Simulation summary

Task: estimate the r2SCAN result for rutile GeO$_2$.
Answer: relative total energy (Pa-3 phase taken as zero) -237.6 meV atom⁻¹

Task: estimate the r2SCAN result for trigonal IrZnAsO$_6$ (P-31c, No. 163).
Answer: single-crystal elastic constant C11 344 GPa, single-crystal elastic constant C12 171 GPa, single-crystal elastic constant C13 87.0 GPa, single-crystal elastic constant C33 181 GPa, single-crystal elastic constant C44 48.8 GPa and single-crystal elastic constant C15 -10.3 GPa